Calculated properties

## TaTi3CN (space group Imm2)
PBEsol results
conventional cell volume: 155.4 Å³
number of formula units Z: 2

## H3SiAsO6 (space group P1)
r2SCAN+rVV10 results
conventional cell volume (Z = 1): 89.65 Å³
volume per atom: 8.150 Å³

## YFe2Al10 (space group Cmcm)
r²SCAN results
cell volume V: 798.2 Å³
number of formula units Z: 4

## TiOCl (space group No. 59)
rVV10 results
cell volume (6 atoms): 98.28 Å³

## InBP2 (space group No. 115)
r²SCAN results
conventional cell volume: 71.35 Å³
number of atoms in the cell: 4

## TlY17Ir6O36 (space group P1)
r²SCAN results
unit-cell volume: 825.0 Å³
number of atoms in the cell: 60
volume per atom: 13.75 Å³

## cubic TiS2 (space group Fd-3m)
PBE results
unit cell volume: 949.4 Å³
number of atoms in the cell: 48

## Hg8GdP15 (space group No. 156)
r2SCAN+rVV10 results
unit cell volume (24 atoms): 540.5 Å³
volume per atom: 22.52 Å³

## WMg3N4 (space group No. 62)
r2SCAN+rVV10 results
unit cell volume: 417.3 Å³
number of atoms in the cell: 32
volume per atom: 13.04 Å³

## Zn2SiO4 phase II
HSE06 results
cell volume: 319.8 Å³
number of formula units Z: 4

## GaPd3Ca2 (space group No. 166)
WC results
unit-cell volume (hexagonal axes): 330.8 Å³
number of atoms in the cell: 18
volume per atom: 18.38 Å³

## BiTl2P2S7 (space group No. 15)
r2SCAN-L results
cell volume V: 2557 Å³
number of atoms in the cell: 96

## HfFe2MnO6 (space group No. 146)
r2SCAN+U results
unit cell volume (hexagonal axes, 30 atoms): 331.8 Å³
volume per atom: 11.06 Å³

## alpha-TeO2 (space group P41212)
r2SCAN+D4 results
volume of the conventional unit cell (Z = 4): 176.6 Å³

## TiZrAl4O10 (space group No. 38)
SevenNet-0 (machine-learned potential) results
unit cell volume: 352.2 Å³
number of atoms in the cell: 32

## ZnMgTe2 (space group No. 122)
r2SCAN+rVV10 results
volume of the unit cell (16 atoms): 491.2 Å³